First-principles data

Within r2SCAN+U, SrNi2F6 (space group Fm-3m) is found to have a net spin moment of 0.0 μB/atom.
TiBaO2F2 (space group Cc) was studied in r²SCAN, where its net spin moment equals 0.0 μB/atom.